- Sr2PtCu [Amm2]: DFT-r2SCAN ħω_p 3.77 eV, r.m.s. Fermi speed 5.91 ×10⁵ m/s, product of resistivity and mean free path 21.9 ×10⁻¹⁶ Ω m², smallest intraband plasma frequency 2.82 eV, largest intraband plasma frequency 4.67 eV, product of resistivity and electron mean free path along the most favourable axis 14.9 ×10⁻¹⁶ Ω m²
- CoNi5 [Amm2]: DFT-r2SCAN ħω_p 6.32 eV, r.m.s. Fermi speed 3.54 ×10⁵ m/s, product of resistivity and mean free path 6.57 ×10⁻¹⁶ Ω m², smallest intraband plasma frequency 5.98 eV, largest intraband plasma frequency 6.96 eV, product of resistivity and electron mean free path along the most favourable axis 4.65 ×10⁻¹⁶ Ω m²